The (001) face of chromium tetraphosphide (C2/c, No. 15) (terminated by 2 P, with Cr beneath, from the bulk band edges) was studied in r2SCAN, where its surface ionization energy equals 4.9 eV. Within r2SCAN, CoRuP<sub>2</sub> (P2<sub>1</sub>/m, No. 11) (+1% uniaxial strain parallel to [010]) is found to have a density of states within about 0.2 eV of the Fermi level of 0.277 states/eV per atom, an energy relative to the unstrained cell of 0.854 meV/atom and a uniaxial stress, positive in tension of 2.395 GPa. neptunium sesquicarbide (I-43d, No. 220) was studied in r2SCAN, where its bulk modulus equals 115 GPa. Within r2SCAN, niobium dinitride (I4/mmm, No. 139) is found to have a volume of 12 Å³ per atom. Mg3Sn (P63/mmc) was studied in r2SCAN, where its absorption of a small sphere in water (400 to 700 nm) equals 7.4 μm²/μm³ and its absorption of a small sphere in water (700 to 1350 nm) equals 2.6 μm²/μm³. Within r2SCAN+rVV10 and r2SCAN, zinc indium selenide (P-42m, No. 111) is found to have an elastic constant (C11) of 59.7 GPa, an elastic constant (C12) of 34.4 GPa, an elastic constant (C13) of 34.6 GPa, an elastic constant (C33) of 58.2 GPa, an elastic constant (C44) of 31.3 GPa and an elastic constant (C66) of 31.4 GPa. Within PBEsol, W2NiAl3 (R-3m) (on the lattice of Ta2NiAl3) (remark: doubtful) is found to have a lowest optical phonon at the zone centre (negative if imaginary) of 95.89 cm⁻¹. Within PBEsol, MgW<sub>4</sub>AlC<sub>2</sub> (P-6m2, No. 187) is found to have a lowest optical phonon at the zone centre (negative if imaginary) of 53.95 cm⁻¹, a resistivity from phonons at 300 K (in the basal plane) of 22.75 μΩ cm, a resistivity from phonons at 300 K (along c) of 76.43 μΩ cm, an electron-phonon coupling constant λ of 0.638 and an electrons' mean free path at 300 K of 3.976 nm. Within r2SCAN+rVV10, Tl<sub>3</sub>NbS<sub>4</sub> (P-1, No. 2) is found to have an energy above hull of 0.0 meV/atom, a cohesive energy of 4.04 eV/atom, a density of 6.20 g/cm³ and a formation energy with spin-orbit coupling of -0.714 eV/atom. BaSrZnAs<sub>2</sub> (Cmc2<sub>1</sub>, No. 36) was studied in HSE12s+SOC (remark: doubtful), where its electron effective mass equals 0.16 electron masses. Tl<sub>6</sub>Si<sub>2</sub>O<sub>7</sub> (P-3, No. 147) was studied in r2SCAN, where its volume equals 22 Å³ per atom. Within r2SCAN, NaCdPO4 (Pnma) (at 600 K) is found to have a frequency below which heat is carried (50%) of 52 cm-1 and a frequency below which heat is carried (90%) of 194 cm-1. Within r2SCAN+rVV10, cubic Nb(110) grown on cubic NbFeSb(110) is found to have a shortest distance across of 2.54 Å and an interface dipole of 0.627 eV. Within r2SCAN, Ni<sub>5</sub>As<sub>4</sub> (C2/m, No. 12) is found to have a formation energy of -0.2 eV per atom. Within r2SCAN, La3Pt2Ga4 (C2/m) is found to have an electrons per atom (filled shells, La 5d) of 2.0, a band centre from the Fermi level (filled shells, La 5d) of -2.27 eV, an electrons per atom (filled shells, La 4f) of 0.2, a band centre from the Fermi level (filled shells, La 4f) of -1.63 eV, an electrons per atom (filled shells, Pt 5d) of 8.9 and a band centre from the Fermi level (filled shells, Pt 5d) of -3.52 eV. Sb2TeSe2 (R3m) was studied in HSE06+D3, where its calculated least direct gap equals 0.47 eV, its calculated band gap with spin-orbit coupling equals 0.00 eV, its density equals 6.53 g/cm³ and its energy above competing phases equals 7 meV/atom.